First-principles data

trigonal V₃S₃Se₂Te (P3m1) by PBEsol+DMFT -> linear specific heat coefficient γ 44.604 mJ/(mol K²)
triclinic yttrium copper selenide Y₃CuSe₆ (P1̄), +2% uniaxial strain along [001] by PBEsol+DMFT -> linear specific heat coefficient γ 4.24 mJ/(mol K²)
La3Rh7Sb4 (C2/m) by r²SCAN -> distance to the convex hull 27 meV per atom, cohesive energy Ec 5.11 eV atom⁻¹, DOS at the Fermi level 0.53 per eV per atom, Sommerfeld constant without mass enhancement 17.4 mJ/(mol K²), calculated density 9.49 g/cm³, formation energy E_f calculated with spin–orbit coupling (SOC) -0.818 eV atom⁻¹
orthorhombic strontium gold germanide Sr₅Au₂Ge₂ (Cmce) by r²SCAN -> distance to the convex hull 59 meV per atom, cohesive energy Ec 3.30 eV atom⁻¹, DOS at the Fermi level 0.64 per eV per atom, Sommerfeld constant without mass enhancement 13.68 mJ/(mol K²), calculated density 5.79 g/cm³, formation energy E_f calculated with spin–orbit coupling (SOC) -0.682 eV atom⁻¹
TaCoNiZn (F-43m) by r²SCAN -> distance to the convex hull 11 meV per atom, cohesive energy Ec 4.94 eV atom⁻¹, DOS at the Fermi level 0.20 per eV per atom, Sommerfeld constant without mass enhancement 1.92 mJ/(mol K²), calculated density 11.68 g/cm³, formation energy E_f calculated with spin–orbit coupling (SOC) -0.237 eV atom⁻¹
tetragonal ScAu₂Zn intermetallic (P4/mmm) by r²SCAN -> distance to the convex hull 77 meV per atom, cohesive energy Ec 3.68 eV atom⁻¹, DOS at the Fermi level 0.40 per eV per atom, Sommerfeld constant without mass enhancement 3.76 mJ/(mol K²), calculated density 12 g/cm³, formation energy E_f calculated with spin–orbit coupling (SOC) -0.610 eV atom⁻¹
tetragonal molybdenum silicide Mo₂Si (I4/mcm) by r²SCAN -> distance to the convex hull 61 meV per atom, cohesive energy Ec 5.62 eV atom⁻¹, DOS at the Fermi level 0.72 per eV per atom, Sommerfeld constant without mass enhancement 5.10 mJ/(mol K²), calculated density 8.44 g/cm³
monoclinic nickel ruthenium antimonide NiRu₃Sb₈ (P2/m) by r²SCAN -> distance to the convex hull 25 meV per atom, cohesive energy Ec 3.90 eV atom⁻¹, DOS at the Fermi level 0.27 per eV per atom, Sommerfeld constant without mass enhancement 7.7 mJ/(mol K²), calculated density 8.62 g/cm³, formation energy E_f calculated with spin–orbit coupling (SOC) -0.238 eV atom⁻¹